First-principles data

Within r2SCAN meta-GGA, MgIrPdZn [Pmmm] is found to have an energy of formation of -0.50 eV/atom.

In experiments on SrSe (Fm-3m), the refractive index is 2.22 (at 589 nm). rock-salt SrSe [Fm3̄m, cubic] was studied in r2SCAN+rVV10 (remark: of the electrons alone, at long wavelengths), where its refractive index equals 2.17 and its birefringence equals 0.000.

Zr₂VPdN [P4/mmm, tetragonal] was studied in r2SCAN meta-GGA, where its bulk modulus equals 175 GPa.

Within r2SCAN+rVV10, the (010) facet of C₂₆H₂₈CdN₄O₈ [P1̄, triclinic] (outermost layer H, subsurface a half layer of H, CH, C₂ON, CH (out of CH₂), H (out of CH₂), C, C, C, C, H, a half layer of H, CN and H, from the bulk band edges) is found to have a surface ionization energy of 4.60 eV.

HfFe₄Sn [F4̄3m, cubic] was studied in r2SCAN meta-GGA, where its sizes of spin moments (with spin-orbit coupling, Hf) equals 0.55 μB, its sizes of spin moments (with spin-orbit coupling, Fe) equals 2.71 μB and its net spin moment (with spin-orbit coupling) equals 9.52 μB per formula unit.

Within r2SCAN+U+rVV10, MnFeCl₅ [C2/c, monoclinic] is found to have an energy above hull of 70 meV/atom and a density of 2.64 g/cm³.

Within r2SCAN+rVV10, trigonal Ag₂BaS₂(101̄1) deposited on wurtz-stannite Cu₂HgSiSe₄(010) is found to have a work of separation of 0.43 J/m², a shortest distance across of 2.28 Å and an interface dipole of -0.50 eV.

Within r2SCAN + SOC, Ni₉PdSb₂ [P4/mmm, tetragonal] is found to have a spin magnetisation of 0.17 T.

Within r2SCAN meta-GGA, HfTiMnIn [P4mm, tetragonal] is found to have a mean Bader basin volume (Hf) of 17.5 Å³, a mean Bader basin volume (Ti) of 12.2 Å³, a mean Bader basin volume (Mn) of 17.9 Å³ and a mean Bader basin volume (In) of 24.9 Å³.

A neutral Se vacancy defect in Rb₂FeSe₂O₆ [R3̄m, rhombohedral] (calculated in a cell of 44 atoms) was studied in r2SCAN meta-GGA (remark: doubtful: the moment doesn't fit the electron count, so bands are partly filled on this k-mesh), where its net spin moment of the cell equals 19.28 μB and its largest spin moment on one atom equals 3.957 μB.

Nb₅P₃ [I4/mcm, tetragonal] (spin-orbit: if heavy) was studied in isotropic Eliashberg theory in r2SCAN, where its superconducting temperature by isotropic Eliashberg theory in r2SCAN, with any correction for spin-orbit coupling equals 15.0 K.

Within r2SCAN meta-GGA, Ag₂HgOCl₂ [Cmc2₁, orthorhombic] is found to have a mean Bader charge (Ag) of 0.59 e, a mean Bader charge (Hg) of 0.98 e, a mean Bader charge (O) of -0.96 e and a mean Bader charge (Cl) of -0.60 e.

La₂YAl₂ [Immm, orthorhombic] was studied in r2SCAN meta-GGA, where its states at the Fermi level equals 0.58 per eV per atom.

Within r2SCAN+U+rVV10, Co₂ClF₃ [C2/m, monoclinic] is found to have an electron mass (along b) of 15 m_e.

Within r2SCAN+U, Sr2Mn3(HPO4)2(PO4)2 [P21/c] is found to have an isochoric specific heat at 298 K of 0.602 J/(g K).

Within r2SCAN with HSE06 band edges, the IrSi–InP(110) interface (remark: this method failed a lab check: a barrier's change between two contacts on one III–V crystal; this method failed a lab check: a barrier's change between two nitrides or other such compounds on Si or Ge) is found to have an electron barrier of 0.32 eV and a hole barrier of 1.01 eV.

Within r2SCAN meta-GGA, Ni2In3 [P-3m1] (at 600 K) (remark: metallic, and in good metals electrons carry most of the heat; by r2SCAN, their part is 100 W/(m K) at 300 K; the lattice part leaves out scattering by electrons, so may be too high) is found to have a lattice thermal conductivity of 1.7 W/(m K), an isotopically pure lattice thermal conductivity of 1.7 W/(m K), a lattice thermal conductivity in 100 nm grains of 1.4 W/(m K), a lattice thermal diffusivity of 0.72 mm²/s, an isochoric heat capacity of 2.33 MJ/(m³ K) and a heat capacity weighted anharmonic linewidth percent of frequency of 5.8.

Within r2SCAN meta-GGA, ZrIr₄Zn₂Ga [P4/mmm, tetragonal] is found to have a states at the Fermi level per eV per atom of its element (Zr 4d) of 0.18, a states at the Fermi level per eV per atom of its element (Ir 5d) of 0.23, a states at the Fermi level per eV per atom of its element (Zn 3d) of 0.007, a states at the Fermi level per eV per atom of its element (Ga 4s) of 0.007 and a states at the Fermi level per eV per atom of its element (Ga 4p) of 0.067.

Within r2SCAN+rVV10+SOC, Mg₂SnPbS₂Se₂ [Cm, monoclinic] (uniaxially strained by -2% along [001]) is found to have an energy relative to the unstrained cell of 1.705 meV/atom and a uniaxial stress, positive in tension of -1.196 GPa.

Within r2SCAN meta-GGA, Cr₂RhC [R3̄m, rhombohedral] is found to have a volume of 11.2 Å³/atom.

Within r2SCAN+rVV10 with HSE06 band edges, trigonal BaZnO₂(101̄0) on tetragonal CuInSe₂(101) is found to have a valence offset (film less substrate) of -1.67 eV and a conduction offset (film less substrate) of 1.57 eV.

Within r2SCAN meta-GGA, Rb₂GaB₅O₁₀·4H₂O [C222₁, orthorhombic] is found to have an energy of formation of -1.93 eV/atom.

Within r2SCAN meta-GGA, Ba₂Mg₆Au₃ [P6̄2m, hexagonal] is found to have a shear modulus of 12.8 GPa, a Young's modulus of 34.7 GPa, a Poisson ratio of 0.35, a density of 5.73 g/cm³, a hydrostatic bulk modulus of 39.8 GPa and a universal anisotropy index of 0.11.

Within r2SCAN+U, MnPO₄ [C2/c, monoclinic] is found to have a net moment of 0.67 μB/atom.